compound; space group; functional; result
WC; P63/mmc; DFT-PBEsol; unit cell volume (Z = 2) 41.55 Å³
Ca3Sc3Sn2TaO14; P321; DFT-HSE06; "unit cell volume (Z = 1) 323.5 Å³; volume per atom 14.06 Å³"
Sc2N; P6_3mc; DFT (LDA); "unit cell volume 91.04 Å³; number of atoms in the cell 6"
rutile SnO2; P4_2/mnm; DFT-PBEsol; "unit cell volume (Z = 2) 73.28 Å³; volume per atom 12.21 Å³"
CoNiSi2; P4/mmm; DFT (LDA); "unit cell volume (Z = 1) 41.80 Å³; volume per atom 10.45 Å³"
Nb; -; DFT-PBEsol; "unit cell volume 34.84 Å³; number of atoms in the cell 2"
6H-ZnS; P63mc; DFT-r2SCAN; "unit cell volume 234.8 Å³; number of formula units Z 6"
Ca2AuInO4; P4/mmm; MACE-MPA-0 (machine-learned potential); "unit cell volume 115.9 Å³; number of atoms in the cell 8"
CaBiS2Br; C2/m; r2SCAN+D3(BJ); "unit cell volume 538.6 Å³; number of atoms in the cell 20"
In2WN4; Cmcm; DFT-r2SCAN; "unit cell volume (Z = 4) 385.0 Å³; volume per atom 13.75 Å³"
Zr2Ga; I4/mcm; optB88-vdW; "unit cell volume 243.7 Å³; number of atoms in the cell 12; volume per atom 20.31 Å³"
V3Cu3C; Fd-3m; DFT-PBE; unit cell volume (112 atoms) 1331 Å³